[DFT (r2SCAN)] hexagonal Hf-Co-Sn compound HfCoSn [P-62m, #189]: density = 11.44 g/cm³, energy above competing phases = 13 meV/atom, cohesive energy = 5.16 eV/atom, states at Fermi level = 0.21 per eV per atom
[HSE06+SOC] interface of Cd0.875Mg0.125Se with CdSe0.6875Te0.3125, pseudomorphic on CdSe0.6875Te0.3125(110): electron barrier from the first layer into the second = 0.096 eV, hole barrier from the first layer into the second = -0.380 eV, computed first layer's gap = 1.426 eV, computed second layer's gap = 1.142 eV
[r2SCAN+rVV10] orthorhombic ZnPt(NH3)4(C2O4)2·4H2O [Immm, #71]: mean Bader basin volume (N) = 14.9 Å³, mean Bader basin volume (H) = 2.5 Å³, mean Bader basin volume (Zn) = 8.6 Å³, mean Bader basin volume (Pt) = 24.5 Å³, mean Bader basin volume (C) = 5.4 Å³, mean Bader basin volume (O) = 17.5 Å³
[DFT (r2SCAN)] B1 MgO: mean longitudinal polar phonon = 89 meV